First-principles data

1. Ba2PbWO6 (space group Fm-3m): r2SCAN electron band mass 1.75 mₑ
2. triclinic RbHTeO$_3$ (space group P$\bar{1}$): the static χ⁽²⁾, static, by perturbation theory static-limit second-order nonlinear coefficient d for identical polarisations at the optimum orientation 0.00 pm/V, zero-frequency second-order non-linear optical coefficient d of the powder 0.00 pm/V
3. trigonal Zr$_2$HfC$_3$ (space group P$\bar{3}$m1): PET-OMat-S (machine-learned potential) V/N 12.9 Å^3/atom
4. trigonal ordered Sc$_{0.5}$In$_{0.5}$N (space group P3m1): PBEsol lowest zone-centre optic mode frequency (negative when imaginary) 121.9 cm^-1, direction-averaged optical dielectric constant 6.910, orientationally averaged refractive index in the long-wavelength limit 2.629
5. ordered In$_{0.5}$Ga$_{0.5}$Te, sheet, 2L, θ = 0°, Te-over-hollow registry: PBEsol+D4 interlayer binding energy of the bilayer 0.358 J/m2
6. rhombohedral Tl$_3$BaInI$_6$ (space group R3c): r²SCAN+rVV10 V/N 42.6 Å^3/atom
7. orthorhombic CaNi$_2$AlO$_6$ (space group Ama2): r²SCAN+rVV10 ρ 4.16 g/cm³, cohesive energy 5.40 eV atom⁻¹
8. trigonal Na$_5$TlO$_3$ (space group P3m1): HSE06 V/N 16.7 Å^3/atom
9. tetragonal PrB$_2$C$_2$ (space group I4/mcm): r2SCAN heat of formation -0.48 eV atom⁻¹
10. CdCl2-type CdBr$_2$, +3% uniaxial deformation along [11$\bar{2}$0]: r²SCAN+D3(BJ) V/N 29.2 Å^3/atom
11. orthorhombic Zr$_7$Be$_2$Te$_2$ (space group Imm2): r2SCAN G 54 GPa, E 138 GPa
12. tetragonal SnP$_2$O$_4$F$_5$ (space group P4/nnc): r²SCAN+rVV10 V/N 15.6 Å^3/atom